Simulation summary

1T-zirconium disulfide, 300 K by r2SCAN+rVV10 → percentage ratio of third-order to harmonic forces under classical thermal sampling 17, percent of heat-carrying phonon scattering due to four-phonon processes 6, percentage contribution of tunneling to thermal conductivity 1
ReP$_3$ (space group Pnma) by r2SCAN with spin–orbit coupling (remark: The undoped crystal's own electrons and holes change the coefficient by 10 μV/K or more up to 10¹⁸ per cm³ at 300 K, up to 10²⁰ at 600 K and up to 10²⁰ at 900 K, and the second set's often at heavier doping and lower temperature too. Those values, of which some even have their sign reversed, hang on the gap, and on giving electrons and holes the same relaxation time. r2SCAN usually makes a gap too narrow) → ratio of c-axis electrical conductivity to relaxation time at 300 K without doping 0.10 ×10¹⁸ per Ω m s, ratio of c-axis electrical conductivity to relaxation time at 600 K without doping 1.2 ×10¹⁸ per Ω m s, ratio of c-axis electrical conductivity to relaxation time at 900 K without doping 3.6 ×10¹⁸ per Ω m s